{"formula": "CuPt-ordered InGaSb2", "sg": "R3m", "xc": "DFT-PBEsol", "energy difference ΔE with respect to the R-3m phase [meV per atom]": -99.19}